In$_{2}$MnTeO$_{8}$ [Cmmm]; r2SCAN + SOC; Mn orbital moment for magnetization along [1 −0.07 0] -0.022 Bohr magnetons
NiRh$_{5}$ [P4/mmm]; MACE-MPA-0 (machine-learned potential); lowest optical phonon frequency at Γ (imaginary shown as negative) 94.42 cm⁻¹
orthorhombic ScAlN$_{2}$(010) [wurtzite (10-10)] with a B2 YAg(100) overlayer; r2SCAN+rVV10; shortest interfacial contact distance 2.31 Å; interface dipole potential step ΔV 1.60 eV
Sr6TiRu2O12 [C2/m]; r2SCAN; mean atomic volume 13.7 Å3/atom
Nb$_{2}$O$_{13}$Se$_{4}$ [Pc], V$_{\mathrm{O}}$ defect, 2a site (0.59, 0.1, 0.33), most favorable growth conditions for the defect; r2SCAN with HSE06 band edges (remark: further charges may be stable); formation energy E$_{f}$ of the defect with charge +2 for a Fermi level at the top of the valence band -2.93 eV; formation energy E$_{f}$ of the defect with charge +1 for a Fermi level at the top of the valence band -0.98 eV; formation energy E$_{f}$ of the defect with charge 0 for a Fermi level at the top of the valence band 0.93 eV
C$_{15}$H$_{14}$BrNO [P$\bar{1}$]; HSE06; calculated bandgap energy 4.47 eV
Sr2TaO3N [Immm]; r2SCAN + SOC; VB spin splitting 0.00 meV; valence-band linear Rashba/Dresselhaus spin-splitting coefficient 0.00 eV Å; CB spin splitting 0.00 meV; spin-splitting coefficient α$_{CB}$ 0.00 eV Å
WScN$_{3}$ [R3c], N$_{\mathrm{i}}$ defect, equilibrated with the crystal's decomposition phases; r2SCAN with HSE06 band edges (remark: further charges may be stable); formation energy E$_{f}$ of the defect with charge +5 for a Fermi level at the top of the valence band -5.46 eV; formation energy E$_{f}$ of the defect with charge +4 for a Fermi level at the top of the valence band -3.35 eV; formation energy E$_{f}$ of the defect with charge +3 for a Fermi level at the top of the valence band -1.93 eV; formation energy E$_{f}$ of the defect with charge +1 for a Fermi level at the top of the valence band 1.22 eV; formation energy E$_{f}$ of the defect with charge 0 for a Fermi level at the top of the valence band 3.04 eV
C$_{9}$H$_{12}$N$_{6}$OS [P$\bar{1}$]; HSE06; calculated bandgap energy 4.26 eV
Ba$_{5}$O$_{13}$P$_{3}$ [P6$_{3}$/m]; r2SCAN; B/G ratio 2.39; longitudinal wave speed c$_{L}$ 4.80 km s⁻¹; v$_{t}$ 2.49 km s⁻¹; mean acoustic wave velocity 2.78 km s⁻¹; T$_{Debye}$ 324 K; minimum lattice thermal conductivity 0.83 W/m-K
Fe$_{2}$MgI$_{8}$ [C2/m]; HSE06; calculated bandgap energy 2.13 eV
NiCoMnSi [F$\bar{4}$3m]; r2SCAN; modulus of elasticity in shear 96.5 GPa; Young's modulus of elasticity 248 GPa; lateral contraction ratio ν 0.29; mass per unit volume 7.30 g cm⁻³; bulk modulus of elasticity 193 GPa; universal elastic anisotropy index 1.0
orthorhombic CaNb$_{2}$O$_{4}$(100)/cubic GaAs(110) junction; r2SCAN+rVV10 with HSE06 band edges; barrier height for holes going from CaNb$_{2}$O$_{4}$ to GaAs 0.63 eV; barrier height for electrons going from GaAs to CaNb$_{2}$O$_{4}$ 1.42 eV
RhLi$_{3}$H$_{6}$ [Pnma]; r2SCAN (remark: has imaginary modes; without LO-TO splitting); ω$_{max}$(Γ) 2109 cm⁻¹
Cu$_{2}$NaKSe$_{2}$ [P$\bar{3}$m1]; LDA (remark: doubtful: it includes the strain energy of another functional's geometry); heat of formation -0.64 eV/atom
CaSr$_{2}$Te$_{3}$ [P$\bar{3}$m1], T = 600 K; r2SCAN+rVV10; phononic part of the thermal conductivity 3.0 W/m-K; κ$_{L}$ (isotopically pure) 3.1 W/m-K; lattice thermal conductivity of a polycrystal with 100 nm grains 2.4 W/m-K; phononic thermal diffusivity 2.6 mm²/s; constant-volume heat capacity 1.17 MJ/(m³ K); C$_{v}$-weighted anharmonic phonon linewidth as % of frequency 2.8